Computed values

* C13H8N2OTe [C2]: DFT-HSE06 theoretical smallest direct gap 2.01 eV, theoretical SOC-corrected band gap 1.98 eV, theoretical E_g^dir (with SOC) 2.02 eV
* monoclinic VTa₂Se₂S₄ [Cm, #8]: DFT-HSE06 theoretical smallest direct gap 1.02 eV
* monoclinic Sr₂OSe [P2₁/c, #14]: DFT-HSE06 theoretical smallest direct gap 4.18 eV, theoretical SOC-corrected band gap 4.10 eV
* monoclinic AgLa₂NaSe₄ [P2/m, #10]: DFT-HSE06 theoretical smallest direct gap 2.78 eV, theoretical SOC-corrected band gap 2.43 eV
* trigonal AmAlTeO₆ [P3̄1c, #163]: DFT-HSE06 theoretical smallest direct gap 3.33 eV
* orthorhombic Ag₂CaF₄ [Cmmm, #65]: DFT-HSE06 theoretical smallest direct gap 2.88 eV, theoretical SOC-corrected band gap 2.83 eV
* K3Sc3SnS8 [R-3m]: DFT-HSE06 theoretical smallest direct gap 1.51 eV, theoretical SOC-corrected band gap 1.48 eV, theoretical E_g^dir (with SOC) 1.48 eV
* CuB3P2S2 [P-4m2]: DFT-HSE06 theoretical smallest direct gap 1.21 eV, density 3.56 g/cm3, E_hull (compound itself excluded from the hull) 65 meV per atom